At the r2SCAN+U level, tetragonal Sr2MnSbO6 in I4/m shows a Curie temperature TC of 53 K, a molecular-field ordering temperature of 66 K, a Curie-Weiss temperature θCW of 66 K, a spin wave (SW) bandwidth WSW of 11 meV, a spin-wave stiffness constant D of 45 meV Å² and a micromagnetic exchange stiffness of 0.57 pJ/m. According to r2SCAN meta-GGA, spinel CuTi2S4 has a Curie temperature TC of 95 K, a molecular-field ordering temperature of 147 K, a Curie-Weiss temperature θCW of 147 K and a spin wave (SW) bandwidth WSW of 300 meV.